{"compound": "AlP1−xSbx (x = 0.4375)/GaAs heterojunction on GaAs(001)", "method": "HSE06+SOC", "calculated E_g(AlP0.5625Sb0.4375) [eV]": 1.23, "calculated E_g(GaAs) [eV]": 1.30}